{"compound": "AuIrSr₅", "space_group": "C2/c, No. 15", "system": "193Ir Mössbauer spectroscopy", "method": "DFT (r2SCAN)", "isomer shift against Ir metal (Ir) [mm/s]": 2.99}